DFT results

According to DFT (r2SCAN), CaSc₂Pd₄Ga [R3̄m] has a plasma energy of 4.49 eV, an rms electron group velocity at EF of 4.75 ×10⁵ m/s, a λ × ρ0 of 12.5 ×10⁻¹⁶ Ω m², a minimum unscreened plasma frequency of 4.40 eV, a largest principal plasma frequency of 4.68 eV and a product of resistivity and electron mean free path along the most favourable axis of 11.8 ×10⁻¹⁶ Ω m².
At the DFT (r2SCAN) level, Mg3Pt2Ga4 [C2/m] shows a bulk modulus of 100 GPa.
At the DFT (r2SCAN) level, La₂Ni₂In₃ [C2/m] shows a heat of formation of -0.46 eV per atom.
According to DFT (r2SCAN), BaLa₂Co₃O₉ [P1̄] has a Curie–Weiss temperature of -367 K.
At the DFT (r2SCAN) level, La₅Pd₅Pt₂ [C2/m] shows a heat of formation of -0.93 eV per atom.
According to r2SCAN shifted to the HSE06 gap, silicon dioxide (SiO₂) [Cmce] has an a-axis refractive index at 589 nm of 1.40, a RI at 589 nm (along b) of 1.41 and a refractive index along the c axis at 589 nm of 1.41. Measurements on SiO2 (quartz, P3121) find a refractive index of 1.553 (single crystal, at 450 nm, in the basal plane) and a refractive index of 1.553 (at 589 nm, along c, rose quartz).
According to DFT (PBEsol), Rh₅TlAl₄ [P4/mmm] has a volume of 14.0 Å^3/atom.
At the r2SCAN+U level, K₂NaPuF₈ [I4/mmm] shows a net magnetization of 0.25 μB/atom.